PtMgO3 (space group R3c) by vdW-DF-cx -> unit cell volume (hexagonal axes) 317.4 Å³, number of atoms in the cell 30
Cu7RaK3S6 (space group C2/m) by DFT-r2SCAN -> unit cell volume 738.5 Å³, number of atoms in the cell 34, volume per atom 21.72 Å³
TiNiBi2O6 (space group R3) by r2SCAN+U -> cell volume (hexagonal axes) 374.4 Å³, number of formula units Z 3
Cs2ZnH4 (space group I4/mmm) by OFR2 -> cell volume V (Z = 2) 246.2 Å³
Al3Zn2Sr3 (space group Cmcm) by DFT-r2SCAN -> volume of the conventional unit cell 858.2 Å³, number of atoms in the cell 32
MgZnO2 (space group Ima2) by MACE-MPA-0 (machine-learned potential) -> unit cell volume (32 atoms) 393.0 Å³, volume per atom 12.28 Å³
SnInCu (space group F-43m) by DFT (LDA) -> unit cell volume (12 atoms) 242.0 Å³
NiCo2Cu (space group Pmm2) by DFT-PBE -> unit-cell volume 44.84 Å³, number of atoms in the cell 4
YScAl3N5 (space group Imm2) by SevenNet-l3i5+D3(BJ) (machine-learned potential) -> unit cell volume (20 atoms) 205.9 Å³
HfTi4C5 (space group I4/m) by DFT-PBEsol -> unit cell volume 207.9 Å³, number of formula units Z 2, volume per atom 10.40 Å³
Pt2Si (space group I4/mmm) by PET-OMat-S (machine-learned potential) -> unit cell volume (Z = 2) 94.45 Å³
TaTi3Ge2 (space group P2/m) by DFT-r2SCAN -> volume of the conventional unit cell 96.08 Å³, number of atoms in the cell 6